formula & space group & case & theory & remark & result \\
\hline
Ca$_2$RhPdP$_2$ & Pmc2$_1$ & - & r2SCAN & - & ⟨V$_{Bader}$⟩(Ca) 13.3 Å3; ⟨V$_{Bader}$⟩(Rh) 22.7 Å3; ⟨V$_{Bader}$⟩(Pd) 23.0 Å3; ⟨V$_{Bader}$⟩(P) 22.4 Å3 \\
Ba3Al3As5 & R-3c & As on Al's site, site 36f at 0.03 0.48 0.05 & r2SCAN+rVV10 with HSE06 band edges & - & emission bandwidth at room temperature for hole capture by a center of charge -1 0.37 eV \\
Sr2PdPtSb2 & Pc & - & r2SCAN & - & formation energy from the elements -1.06 eV per atom \\
GaS/GaTe heterobilayer & - & - & r2SCAN+rVV10 & - & E$_b$ 11.88 meV/Å²; van der Waals gap 3.719 angstrom; interface dipole -0.028 eV \\
Ge$_{50}$Se$_{24}$As$_{17}$S$_9$ glass & - & - & r2SCAN+rVV10 & a learned potential made the glass & harmonic vibrational heat capacity per unit mass at 500 K 0.344 J/(g K); harmonic vibrational heat capacity per unit mass at 600 K 0.346 J/(g K) \\
MgZrTi & P4/nmm & - & r2SCAN & - & absorption cross section per particle volume (C$_{abs}$/V) for a small sphere immersed in water, 400 to 700 nm 13 μm²/μm³; absorption cross section per particle volume (C$_{abs}$/V) for a small sphere immersed in water, 700 to 1350 nm 3.4 μm²/μm³ \\
HfPd$_7$As$_2$ & I4/mmm & - & r2SCAN & - & ω$_p$ 3.75 eV; root-mean-square Fermi velocity 4.46 ×10⁵ m/s; resistivity–mean free path product (ρλ) 16.7 ×10⁻¹⁶ Ω m²; plasma frequency along the direction where it is lowest 3.07 eV; largest principal plasma frequency 4.05 eV; product of bulk resistivity and mean free path (ρ$_{0λ}$) along the optimal axis 14.0 ×10⁻¹⁶ Ω m² \\
NbW$_2$S$_5$Te & Cm & -1% biaxial strain in the (010) plane & r2SCAN+D3(BJ) & - & distance from tungsten to the furthest atom in its first coordination sphere 2.709 angstrom; strain perpendicular to the (010) plane 0.295 % \\